{"compound": "Rh3Ni3Cu2Al8", "space_group": "P4/mmm", "method": "PET-OMat-S (machine-learned potential)", "conventional cell volume (Z = 1) [Å³]": 206.9}